Crystal  Symmetry  Case  Method  Calculated direct gap E_g,dir [eV]
Sr3NF3  P21/m  constrained to the Ba3NF3 lattice  DFT (LDA)  1.410
(11-20) Pb2CdSnTe4 surface  R3m  film 4.5 angstroms in thickness  DFT-HSE06  1.709